* tetragonal As4 Ca2 Cu3 Mn1 (No. 115): DFT (r2SCAN) unit-cell volume (Z = 1) 181.4 Å³
* monoclinic Li1 Nb1 O8 Ta2 (No. 5): MACE-MPA-0 (machine-learned potential) cell volume 573.3 Å³, number of atoms in the cell 48, volume per atom 11.94 Å³